Q: What does PBEsol give for intermetallic Zr3AgZn2 [P4mm, tetragonal]?
A: The lowest optical phonon at the zone centre (negative if imaginary) is 78.13 cm⁻¹, the resistivity from phonons at 300 K (in the basal plane) is 38.38 μΩ cm, the resistivity from phonons at 300 K (along c) is 56.96 μΩ cm, the electron-phonon coupling constant λ is 0.422 and the electrons' mean free path at 300 K is 5.127 nm.

Q: What does r2SCAN give for intermetallic Ba2Mg4InSn3 [P-4m2, tetragonal]?
A: The wavelength (dip in reflectance) is 680 nm and the reflectance (dip in reflectance) is 40 %.

Task: estimate the r2SCAN+rVV10 with HSE06 band edges result for P63mc BeO(10-10) on Pnma GeS(100).
Answer: valence offset (film less substrate) -3.88 eV and conduction offset (film less substrate) 4.03 eV

Q: What does r2SCAN give for intermetallic CrPd12Al3 [P4/mmm, tetragonal]?
A: The electrons per atom (filled shells, Cr 3d) is 4.8, the band centre from the Fermi level (filled shells, Cr 3d) is -1.85 eV, the electrons per atom (filled shells, Pd 4d) is 9.3, the band centre from the Fermi level (filled shells, Pd 4d) is -2.85 eV, the electrons per atom (filled shells, Al 3p) is 1.9 and the band centre from the Fermi level (filled shells, Al 3p) is -3.93 eV.

Q: What does r2SCAN+rVV10 give for Fm-3m ScB12(110) on C2/c Cu6Sn5(001)?
A: The work of separation is 2.22 J/m², the shortest distance across is 2.02 Å and the contact potential is 0.858 eV.

Task: estimate the r2SCAN result for chromium(III) fluoride [R-3c, rhombohedral].
Answer: cohesive energy 4.64 eV per atom
When it is measured, the cohesive energy is 4.35 eV per atom (heats of formation).

Q: What does r2SCAN with spin–orbit coupling give for intermetallic Ca3CoIn3Sn2 [P-62m, hexagonal]?
A: The orbital moments (spins along c, Co) is 0.079 μB and the orbital moments (spins along [120], Co) is 0.109 μB.

Q: What does r2SCAN give for intermetallic La6Fe2Zn [Immm, orthorhombic]?
A: The formation energy is 0.0 eV per atom.

Q: What does r2SCAN with spin–orbit coupling give for Ag2AuPS4 [Fmm2, orthorhombic]?
A: The undoped conductivity over relaxation time (900 K) is 0.0016 ×10¹⁸ per Ω m s.

Task: estimate the HSE06 result for the thallium holmium telluride TlHoTe2 [R-3m, rhombohedral] (remark: 4f levels left out).
Answer: calculated least direct gap 1.99 eV and calculated band gap with spin-orbit coupling 0.86 eV

Q: What does MGGAC give for the copper silicide Cu2Si3 [P-3m1, trigonal]?
A: The density of states within about 0.2 eV of the Fermi level is 0.332 states/eV per atom.

Q: What does r2SCAN give for intermetallic Y2Pt4ZnSn3 [P-4m2, tetragonal]?
A: The density is 11 g/cm³.

Task: estimate the r2SCAN+U result for Na2Co3Cl8 [R-3m].
Answer: magnetic moment 0.0 μB per atom

Q: What does r2SCAN+rVV10 with HSE06 band edges give for a missing sulfur atom (v_S) in As2SeS2 [P2_1/c, monoclinic] (4e Wyckoff site, (x, y, z) = (0.37, 0.63, 0.38)) (remark: further charges may be stable)?
A: The emission width at 300 K (electron capture at charge +2) is 0.29 eV.

Task: estimate the r2SCAN result for Be8SiC5 [I-4m2, tetragonal].
Answer: bulk modulus 208 GPa

Task: estimate the PET-OMat-S (machine-learned potential) result for Ti3Nb3Pt2 [R32].
Answer: formation energy -0.6 eV per atom